{"formula": "AgBaSi", "sg": "P6_3/mmc, no. 194", "xc": "DFT (PBEsol)", "K_0 [GPa]": 52}